Calculated properties

[r2SCAN+rVV10] CaBi3Se6 (P21/m): hull distance = 87 meV per atom, atomization energy per atom = 3.32 eV atom⁻¹, DOS(EF) = 0.38 per eV per atom, band value of the electronic specific heat coefficient = 9.0 mJ/(mol K²), D_calc = 6.68 g cm⁻³, spin-orbit-corrected formation energy per atom = -0.630 eV atom⁻¹